Calculated properties

Compound & Space group & Theory & Highest polar LO phonon frequency [1/cm] \\
\hline
SrCaMnSe$_3$ & Cmcm & r²SCAN+rVV10 and HSE06 & 269 \\
Bi$_2$CoMnO$_6$ & C2/c & r²SCAN+U and PBEsol+U & 626 \\
Aurivillius-phase Bi$_2$W$_2$O$_9$ & Pbcn & r2SCAN & 1011 \\
Cu$_3$GeO$_2$(PO$_4$)$_2$ & P2$_1$/m & r²SCAN and HSE06 & 1170 \\